monoclinic CrPSe2S2 (space group C2/m) was studied in r2SCAN+rVV10, where its E_hull equals 22 meV atom⁻¹, its cohesive energy (E_coh) equals 3.65 eV atom⁻¹ and its calculated density equals 3.86 g/cm³.
Within r2SCAN+rVV10, Ba3PtS2 (space group Immm) is found to have an E_hull of 61 meV atom⁻¹, a cohesive energy (E_coh) of 5.01 eV atom⁻¹, a calculated density of 5.74 g/cm³ and an E_form (SOC) of -1.821 eV atom⁻¹.
orthorhombic Zr4Sr3RaO12 (space group Amm2) was studied in r2SCAN, where its E_hull equals 18 meV atom⁻¹, its cohesive energy (E_coh) equals 6.74 eV atom⁻¹, its calculated density equals 6.08 g/cm³ and its E_form (SOC) equals -3.556 eV atom⁻¹.
beta-BaHfP2O8 was studied in r2SCAN, where its E_hull equals 8 meV atom⁻¹, its cohesive energy (E_coh) equals 6.25 eV atom⁻¹, its calculated density equals 4.66 g/cm³ and its E_form (SOC) equals -3.094 eV atom⁻¹.
tetragonal NiRb3O2 (space group P4_12_12) was studied in r2SCAN, where its E_hull equals 0.0 meV atom⁻¹, its cohesive energy (E_coh) equals 3.21 eV atom⁻¹ and its calculated density equals 4.02 g/cm³.
Within r2SCAN+rVV10, K3Gd(C2O4)3·3H2O (space group P-1) is found to have an E_hull of 50 meV atom⁻¹, a cohesive energy (E_coh) of 5.17 eV atom⁻¹ and a calculated density of 2.71 g/cm³.
triclinic CdCON2H4Cl2 (space group P-1) was studied in r2SCAN+rVV10, where its E_hull equals 11 meV atom⁻¹, its cohesive energy (E_coh) equals 3.86 eV atom⁻¹ and its calculated density equals 2.88 g/cm³.
Within r2SCAN+rVV10, C13H10N4O (space group P-1) is found to have an E_hull of 234 meV atom⁻¹, a cohesive energy (E_coh) of 5.23 eV atom⁻¹ and a calculated density of 1.53 g/cm³.
monoclinic CrBiKCl6 (space group C2/c) was studied in r2SCAN+U+rVV10, where its E_hull equals 46 meV atom⁻¹, its calculated density equals 3.22 g/cm³ and its E_form (SOC) equals -1.410 eV atom⁻¹.
rhombohedral Ir2CaBa7O12 (space group R32) was studied in r2SCAN, where its E_hull equals 8 meV atom⁻¹, its cohesive energy (E_coh) equals 5.38 eV atom⁻¹, its calculated density equals 7.07 g/cm³ and its E_form (SOC) equals -2.454 eV atom⁻¹.
orthorhombic Li8As2Se (space group Immm) was studied in r2SCAN, where its E_hull equals 38 meV atom⁻¹, its cohesive energy (E_coh) equals 2.85 eV atom⁻¹ and its calculated density equals 2.78 g/cm³.
Within r2SCAN, orthorhombic InBO3 (space group Pnma) is found to have an E_hull of 45 meV atom⁻¹, a cohesive energy (E_coh) of 5.67 eV atom⁻¹ and a calculated density of 5.34 g/cm³.
Within r2SCAN, cubic RhCo5S8 (space group F-43m) is found to have an E_hull of 57 meV atom⁻¹, a cohesive energy (E_coh) of 4.27 eV atom⁻¹ and a calculated density of 5.14 g/cm³.
Within r2SCAN+rVV10, monoclinic BiCa3P (space group C2/m) is found to have an E_hull of 58 meV atom⁻¹, a cohesive energy (E_coh) of 3.71 eV atom⁻¹, a calculated density of 4.17 g/cm³ and an E_form (SOC) of -1.151 eV atom⁻¹.
Within r2SCAN+rVV10, monoclinic AlIn2LaS6 (space group C2/c) is found to have an E_hull of 106 meV atom⁻¹, a cohesive energy (E_coh) of 4.42 eV atom⁻¹ and a calculated density of 3.91 g/cm³.
cubic Zn4RuHf (space group F-43m) was studied in r2SCAN, where its E_hull equals 0.0 meV atom⁻¹, its cohesive energy (E_coh) equals 3.47 eV atom⁻¹, its calculated density equals 10.55 g/cm³ and its E_form (SOC) equals -0.381 eV atom⁻¹.
Within r2SCAN+rVV10, monoclinic AuCu2RbS2 (space group C2/m) is found to have an E_hull of 39 meV atom⁻¹, a cohesive energy (E_coh) of 3.73 eV atom⁻¹, a calculated density of 5.36 g/cm³ and an E_form (SOC) of -0.549 eV atom⁻¹.
Within r2SCAN+rVV10, triclinic OsTl3Br7 (space group P1) is found to have an E_hull of 53 meV atom⁻¹, a cohesive energy (E_coh) of 2.98 eV atom⁻¹, a calculated density of 6.80 g/cm³ and an E_form (SOC) of -0.571 eV atom⁻¹.
triclinic C6H17Cl2N3O5Pt (space group P-1) was studied in r2SCAN+rVV10, where its E_hull equals 179 meV atom⁻¹, its cohesive energy (E_coh) equals 4.17 eV atom⁻¹, its calculated density equals 2.46 g/cm³ and its E_form (SOC) equals -0.544 eV atom⁻¹.
monoclinic GaRb3F6 (space group P2_1/c) was studied in r2SCAN, where its E_hull equals 7 meV atom⁻¹, its cohesive energy (E_coh) equals 4.08 eV atom⁻¹ and its calculated density equals 4.04 g/cm³.
Within r2SCAN+rVV10, triclinic As2Te3O11 (space group P-1) is found to have an E_hull of 0.0 meV atom⁻¹, a cohesive energy (E_coh) of 4.01 eV atom⁻¹, a calculated density of 5.07 g/cm³ and an E_form (SOC) of -1.189 eV atom⁻¹.
Ca2LaMoO6 (space group P-1) was studied in r2SCAN+U, where its E_hull equals 96 meV atom⁻¹ and its calculated density equals 4.54 g/cm³.
Cs6H2Br3Cl (space group C2/m) was studied in r2SCAN+rVV10, where its E_hull equals 44 meV atom⁻¹, its cohesive energy (E_coh) equals 2.73 eV atom⁻¹ and its calculated density equals 3.63 g/cm³.
Within r2SCAN, tetragonal Bi2YbO4Cl (space group P4/mmm) is found to have an E_hull of 0.0 meV atom⁻¹, a cohesive energy (E_coh) of 4.51 eV atom⁻¹, a calculated density of 8.71 g/cm³ and an E_form (SOC) of -2.005 eV atom⁻¹.
Within r2SCAN+U, marinite Li2FeS2O8 is found to have an E_hull of 2 meV atom⁻¹ and a calculated density of 2.83 g/cm³.
rhombohedral NaCuC2O6 (space group R-3) was studied in r2SCAN, where its E_hull equals 0.0 meV atom⁻¹, its cohesive energy (E_coh) equals 5.09 eV atom⁻¹ and its calculated density equals 3.39 g/cm³.
RbNaCo2Cl8 (space group P1) was studied in r2SCAN+U+rVV10, where its E_hull equals 84 meV atom⁻¹ and its calculated density equals 2.69 g/cm³.
YAlTiO5 (space group Pbam) was studied in r2SCAN, where its E_hull equals 0.0 meV atom⁻¹, its cohesive energy (E_coh) equals 6.89 eV atom⁻¹ and its calculated density equals 4.63 g/cm³.
Within r2SCAN+rVV10, tetragonal Zn2CdMgSe4 (space group I-42m) is found to have an E_hull of 22 meV atom⁻¹, a cohesive energy (E_coh) of 3.11 eV atom⁻¹ and a calculated density of 4.90 g/cm³.
Within r2SCAN+rVV10, orthorhombic NH4PO2F2 (space group Pnma) is found to have an E_hull of 0.0 meV atom⁻¹, a cohesive energy (E_coh) of 4.11 eV atom⁻¹ and a calculated density of 2.06 g/cm³.
Within r2SCAN, hexagonal Sn3Sr2O8 (space group P6_3mc) is found to have an E_hull of 126 meV atom⁻¹, a cohesive energy (E_coh) of 4.99 eV atom⁻¹, a calculated density of 5.43 g/cm³ and an E_form (SOC) of -2.209 eV atom⁻¹.
Within r2SCAN, triclinic Ba9Nb2OCN10 (space group P-1) is found to have an E_hull of 0.0 meV atom⁻¹, a cohesive energy (E_coh) of 5.13 eV atom⁻¹ and a calculated density of 5.58 g/cm³.